DFT results

We ran r²SCAN on haydeeite (Cu3Mg(OH)6Cl2) and found that its magnetic moment per atom is 0.17 Bohr magnetons per atom.

We ran r²SCAN on La4FeZn (C2/c) and found that its magnetic moment per atom is 0.14 Bohr magnetons per atom.

We ran r²SCAN on Rh2IrGe4 (C2/m) and found that its elastic constant C11 is 212 GPa, its elastic constant C12 is 98.9 GPa, its elastic constant C13 is 78.0 GPa, its elastic constant C22 is 162 GPa, its elastic constant C23 is 117 GPa and its elastic constant C33 is 246 GPa.

We ran r2SCAN+rVV10 on amorphous Ge–Te–Se (30 at.% Ge, 57 at.% Te and 13 at.% Se) (remark: a learned potential made the glass; this method failed its lab check; its conductivities tend to be low) and found that its AF thermal conductivity at 300 K is 0.133 W m-1 K-1 and its thermal diffusivity (300 K) is 0.110 mm²/s.

When Ba4Ag2N(010) surface (P2_1/m) (d_slab = 7.7 Å) is calculated with r²SCAN (remark: doubtful: the cells may differ in a second way, such as a distortion that only some of them made, so their differences needn't come from the stated change), the film thickness t from the outermost nuclear positions is 6.485 Å.

When FeRh4Al5 (P4/mmm) is calculated with r²SCAN (remark: metallic, and in good metals electrons carry most of the heat), the B/G is 1.54, the P-wave velocity VP is 6.76 km s⁻¹, the sound velocity vT (shear mode) is 3.99 km s⁻¹, the mean acoustic wave velocity is 4.42 km s⁻¹, the Debye characteristic temperature is 561 K and the minimum lattice contribution to the thermal conductivity is 1.5 W m-1 K-1.

When CaMg4Cu2 (Cmmm) is calculated with r²SCAN, the resistivity–mean free path product along the worst axis is 11.3 ×10⁻¹⁶ Ω m².

We ran r²SCAN on CeMnH4 (Cmcm) and found that its atomic volume is 9.2 Å³/atom.

We ran r2SCAN+rVV10 shifted to the HSE06 gap on C15H7NO3S (P-1) and found that its refractive index in the long-wavelength limit is 2.07, its optical dielectric constant is 4.27, its real part of the complex refractive index at 589 nm is 2.31, its Δn (long-wavelength limit) is 0.876, its birefringence Δn at 589 nm is 1.284 and its optical absorption edge at 1 μm⁻¹ (direct transitions only) is 2.51 eV.

We ran r2SCAN+rVV10 on Gd2GeCl2 (P-3m1) and found that its square root of the per-axis mean-square displacement (MSD) of Gd at 298 K is 0.090 Å, its square root of the per-axis mean-square displacement (MSD) of Ge at 298 K is 0.086 Å and its square root of the per-axis mean-square displacement (MSD) of Cl at 298 K is 0.111 Å.

We ran r2SCAN with HSE06 band edges on N on O's site in Y2WO6 (P212121) (site 4a at 0.18 0.64 0.82, in the growth that favours it most) (remark: further charges may be stable) and found that its ΔHf (EF = E_VBM + Eg/2) is 2.08 eV.

When HoNiP (P63/mmc) is calculated with r²SCAN, the modulus of rigidity (G) is 69.6 GPa, the Young's modulus of elasticity is 178 GPa, the Poisson's coefficient ν is 0.28, the density is 8.54 g/cc, the K is 132 GPa and the AU is 0.24.

When Sr3Fe2SnO9 (P-3m1) is calculated with r2SCAN+U, the bulk modulus K is 160 GPa.

When Na2Sr2NpO6 (C2/m) is calculated with r2SCAN+U, the calculated Eg^dir is 3.01 eV and the calculated Eg (with SOC) is 2.67 eV.

When cubic ZrO2(111) with a cubic CaTe(100) overlayer is calculated with r2SCAN+rVV10, the interface separation energy is 0.626 J m⁻², the shortest interfacial contact distance is 2.29 Å and the dipole potential step across the interface is 0.116 eV.

We ran r2SCAN+rVV10 with dielectric-dependent hybrid r2SCAN band edges on tetragonal AgInS2(101) deposited on chalcopyrite MgGeAs2(101), fit 2 (remark: this method missed its lab check) and found that its Ev(AgInS2) - Ev(MgGeAs2) is -0.57 eV and its Ec(AgInS2) - Ec(MgGeAs2) is -0.50 eV.

When O on F's site in RbNa2TmF6 (R3) (site 9b at 0.01 0.34 0.13, in the growth that favours it most) is calculated with r2SCAN with HSE06 band edges, the ΔHf (EF = E_VBM + Eg/2) is 1.76 eV.

When C11H9F3N4O2 (P-1) is calculated with r2SCAN+rVV10, the density of states effective mass for electrons is 9.6 m0, the effective density of states in the conduction band at 300 K is 7.4e+20 cm^-3, the energy distance from the lowest conduction band to the next is 0.05 eV, the mh* is 16 m0, the mdh* is 8.4 m0 and the valence-band effective DOS at 300 K is 6.1e+20 cm^-3.

We ran HSE12s on YCuSe2 (C2/m) (remark: doubtful) and found that its effective mass of electrons is 0.77 m0.

When Np2Ti2O5S2 (I4/mmm) is calculated with r²SCAN, the 6d orbital population per Np atom (occupied states) is 1.4, the band center ε_6d − E_VBM of occupied Np states is -4.53 eV, the 5f orbital population per Np atom (occupied states) is 4.1, the band center ε_5f − E_VBM of occupied Np states is -0.47 eV, the 3d orbital population per Ti atom (occupied states) is 2.0 and the band center ε_3d − E_VBM of occupied Ti states is -5.86 eV.

We ran rev-vdW-DF2 on C16H28N2O2Zn (C2) (remark: doubtful: it includes the strain energy of another functional's geometry) and found that its ΔHf is -0.20 eV/atom.

We ran PET-OMat (a learned potential that was trained on PBE), at its own relaxed structure and not DFT's on fluorite TbO2 (remark: in space group I4/mmm) and found that its ΔHf is -2.73 eV/atom. Experiment gives TbO2 (Fm-3m) a formation enthalpy of -972 kJ/mol (fluorite).

We ran HSE06 on substitutional strontium on the silver site in AgNO3 (R3c) and found that its trap level Et − Ev (0/+1) is 2.98 eV, its trap depth Ec − Et (0/+1) is 0.60 eV, its trap level Et − Ev (-1/0) is 3.40 eV and its trap depth Ec − Et (-1/0) is 0.18 eV.

When Cu3Co3Te2O12 (I2_13) is calculated with r2SCAN+U shifted to the HSE06 gap, the refractive index in the long-wavelength limit is 2.09, the optical dielectric constant is 4.38, the real part of the complex refractive index at 589 nm is 2.19, the constringence is 10, the optical absorption edge at 1 μm⁻¹ (direct transitions only) is 2.86 eV and the calculated blueshift of the absorption onset from the bandgap is 0.25 eV.